According to r²SCAN+U, MnVO3 (Cc) has a computed E_gap of 0.63 eV.
At the PBE+D3(BJ) level, PdPt₃Te₄ (Cm, no. 8) (-1% biaxial strain in the (010) plane) shows a computed E_gap of 0.00 eV.
According to hybrid DFT (HSE06), CsCaLuF6 (F-43m) has a computed E_gap of 9.15 eV.
According to HSE06@PBE, Al₂B₂N₃As (P-6m2, no. 187) has a computed E_gap of 0.93 eV.
According to LAK, NiCuAl₂ (Cm, no. 8) has a computed E_gap of 0.00 eV.
At the HSE06@PBE level, wurtzite GaN (P63mc) (-0.8% biaxial strain in the (11-20) plane) shows a computed E_gap of 3.27 eV. Experimentally, unstrained GaN (wurtzite, P63mc) has a band gap of 3.42 eV.
At the DFT (r2SCAN) level, LuInN2 (R-3m) shows a computed E_gap of 1.86 eV.
According to DFT (r2SCAN), Cs2BiInCl6 (Fm-3m) has a computed E_gap of 1.31 eV.
At the GW (G₀W₀@PBE) level, ordered ZnS₀.₅Se₀.₅ (P3m1, no. 156) (+1% biaxial strain in the (0001) plane) shows a computed E_gap of 2.42 eV.
At the hybrid DFT (HSE06) level, YP₁₂I₃ (P-1, no. 2) shows a computed E_gap of 1.09 eV.
According to rev-vdW-DF2, MoVTeSSe₂ (P3m1, no. 156) (2 + 2 superlattice) has a computed E_gap of 0.00 eV.
According to PBE0, zinc-blende GaAs (F-43m) (at 3 GPa) has a computed E_gap of 2.27 eV. Experiment gives GaAs (cubic, F-43m) at ambient pressure a band gap of 1.42 eV (direct).